r2SCAN meta-GGA predicts that CoRh5 (space group P4/mmm) has a states at the Fermi level per eV per atom of its element (Co 3d) of 0.87 and a states at the Fermi level per eV per atom of its element (Rh 4d) of 1.13.